Computed values

* ScAlN2 [P4/mmm]: LDA unit cell volume (4 atoms) 38.84 Å³
* Ir₂PtNi [P4/mmm]: rVV10 unit cell volume 57.07 Å³, number of atoms in the cell 4, volume per atom 14.27 Å³
* Cs₃BiSb₂O₆ [P3̄m1]: r2SCAN unit cell volume 275.8 Å³, number of atoms in the cell 12
* SrCa3Cu2Sb2 [P-4m2]: HSE06 unit cell volume 217.5 Å³, number of formula units Z 1
* Zr₃NbN₄ [Pmm2]: AM05 unit cell volume (8 atoms) 91.46 Å³
* lanthanum manganite [C2/m]: PBEsol (remark: not the ground state) unit cell volume 234.9 Å³, number of atoms in the cell 20
* LuLaCrGa₆ [F4̄3m]: PBE unit cell volume 701.3 Å³, number of atoms in the cell 36, volume per atom 19.48 Å³
* SrIn₆Zn₄ [P6̄m2]: vdW-DF-C09 unit cell volume (Z = 1) 252.4 Å³
* I-gold(I) bromide: PBE+D3(BJ) unit cell volume (16 atoms) 448.4 Å³, volume per atom 28.03 Å³
* Zr₂TiO₆ [P3̄m1]: MACE-MPA-0 (machine-learned potential) unit cell volume 97.00 Å³, number of atoms in the cell 9
* diindium pentatelluride(I): optB88-vdW (remark: doubtful) unit cell volume (28 atoms) 1029 Å³
* Mg₈ZnBe₇Te₁₆ [I4̄]: HSEsol unit cell volume (Z = 2) 1750 Å³, volume per atom 27.35 Å³